| crystal | space group | functional | result |
|---|---|---|---|
| potassium scandium zirconium oxide KScZr2O6 | Amm2 | DFT (r2SCAN) | volume of the unit cell (20 atoms) 282.0 Å³ |
| tin telluride Sn2Te5 | C2/m | DFT (PBEsol) | unit cell volume 463.3 Å³; number of atoms in the cell 14 |
| K2S | Fm-3m | DFT-LDA | volume of the unit cell (12 atoms) 368.2 Å³ |
| AlPb2NbO6 | Pmm2 | MS2 | cell volume V (Z = 1) 123.0 Å³ |